Simulation summary

With rev-vdW-DF2, we obtain for tetragonal BaBiI in P4/nmm, tetragonal a magnetic moment of 0.0 μ_B/atom.
Calculations on a neutral S vacancy (site 5 of 5) in a sheet of W3S5Se (27-atom cell) with PBEsol (remark: doubtful) yield an EA of 4.2 eV.
Calculations on monoclinic InRe3Te4Br2 in C2/m, monoclinic with r2SCAN+rVV10 yield a calculated E_gap of 1.0 eV.
Calculations on LiSr2PdH6 in P4/mmm with r2SCAN yield a r2SCAN resistivity of a square wire of width 8 nm at 300 K of 57.8 μΩ·cm.
With LDA, we obtain for tetragonal ordered Mg0.5Zn0.5O in P4/mmm, tetragonal (+1.6% equibiaxial strain in (110)) an atomic volume of 10 A^3/atom.
Calculations on monoclinic P2H4Cl2 in Cm, monoclinic with r2SCAN+D4 yield an enthalpy of formation of -0.3 eV atom⁻¹.
Calculations on SnSi3 in Fmm2 (-0.5% biaxial strain in the (001) plane) with PBEsol yield a polycrystalline transverse sound velocity of 3.155 km s⁻¹ and an elastic-constant Debye temperature T_D of 361.6 K.
Calculations on tetragonal Mg2ZnO3 in I4/mmm, tetragonal (+0.75% equibiaxial strain in (001)) with PBEsol yield an aggregate compressional wave velocity V_P of 7.956 km s⁻¹, a polycrystalline transverse sound velocity of 4.655 km s⁻¹ and an elastic-constant Debye temperature T_D of 723.8 K.
Calculations on trigonal silver aluminum sulfide in P3m1, trigonal (ε_[0001] = +0.75%, uniaxial) with PBE yield an energy relative to the unstrained structure of 0.449 meV/atom and an axial stress under uniaxial loading (tensile positive) of 1.074 GPa.
With HSE06, we obtain for orthorhombic Cd(HCO2)2 in Pnnm, orthorhombic a calculated smallest valence-to-conduction band separation at the same k-point of 6.04 eV.
With PBE, we obtain for rhombohedral Ca2PI in R-3m, rhombohedral a calculated density of 3.29 g/cm^3, an energy above the lowest-energy combination of other phases of -57 meV/atom and a cohesive energy per atom of 3.58 eV atom⁻¹.
With r2SCAN+rVV10, we obtain for PbOsCl6 in R-3 a largest site-resolved magnetic moment of 1.13 μ_B and a magnetisation μ_0M of 0.00 T.